DFT results

hybrid DFT (HSE06) run on Na4H3F in I4/mmm finished: lowest zone-center optical phonon frequency (negative if imaginary) = 144.6 cm⁻¹
GLLB-SC run on I2Br in C2 finished: calculated Eg (direct) = 2.472 eV
DFT (r2SCAN) run on BaRuV2O8 in C2/m finished: 11 component of the elastic stiffness tensor in Voigt notation = 68.1 GPa, 12 component of the elastic stiffness tensor in Voigt notation = 41.3 GPa, 13 component of the elastic stiffness tensor in Voigt notation = 24.4 GPa, 22 component of the elastic stiffness tensor in Voigt notation = 158 GPa, 23 component of the elastic stiffness tensor in Voigt notation = 61.2 GPa, 33 component of the elastic stiffness tensor in Voigt notation = 108 GPa
r2SCAN + SOC run on TlPb2YBr8 in P2/m finished: energy separation of the spin-split valence bands = 0.00 meV, linear spin-splitting coefficient for holes = 0.00 eV Å, conduction band spin-splitting energy = 0.00 meV, CB spin-splitting coefficient α = 0.00 eV Å
DFT (r2SCAN) run on MgSc6Se8 in Fm-3m finished: calculated bandgap energy = 0.00 eV
r2SCAN+rVV10 run on melt-quenched amorphous Ge23Sb18Se59 (remark: a learned potential made the glass; this method failed its lab check; its conductivities tend to be low) finished: κAF(100 K) = 0.143 W/m-K, κAF(150 K) = 0.152 W/m-K, κAF(200 K) = 0.156 W/m-K, κAF(250 K) = 0.158 W/m-K, κAF(400 K) = 0.160 W/m-K, κAF(500 K) = 0.161 W/m-K
r2SCAN with HSE06 band edges run on Ir/CdSe (000-1) (remark: this method failed a lab check: a barrier's change between two contacts on one III–V crystal; this method failed a lab check: a barrier's change between two nitrides or other such compounds on Si or Ge) finished: n-SBH = 0.52 eV, p-SBH = 0.89 eV
DFT (r2SCAN) run on LaCo2Cu in R3m finished: ρλ figure of merit along the worst transport axis = 30.3 ×10⁻¹⁶ Ω m²
DFT (r2SCAN) run on La3Ir2Ge3 in Cmcm finished: number of 5d electrons per lanthanum atom in filled states = 2.1, lanthanum 5d band centre (filled states only, Fermi level at zero) = -2.38 eV, number of 4f electrons per lanthanum atom in filled states = 0.2, lanthanum 4f band centre (filled states only, Fermi level at zero) = -1.71 eV, number of 5d electrons per iridium atom in filled states = 8.0, iridium 5d band centre (filled states only, Fermi level at zero) = -2.71 eV
DFT (r2SCAN) run on Ti6C2N in P42/mnm finished: density of electronic states g(E) within roughly 0.4 eV on either side of the Fermi level = 0.561 states/eV per atom, arithmetic mean of the Voigt and Reuss shear moduli = 124.8 GPa, VRH-averaged elastic modulus E = 310.3 GPa, elastic stiffness coefficient c11 = 333.6 GPa, elastic stiffness coefficient c12 = 152.2 GPa, elastic stiffness coefficient c13 = 106.8 GPa
DFT (r2SCAN) run on AgZnIn3 in P21/m finished: optical absorption per unit volume of a small spherical particle in water between 400 and 700 nm = 6.1 μm²/μm³, optical absorption per unit volume of a small spherical particle in water between 700 and 1350 nm = 1.6 μm²/μm³
r2SCAN+rVV10 run on Mg3ZnTe4 in P-43m finished: electron effective mass = 0.24 m_e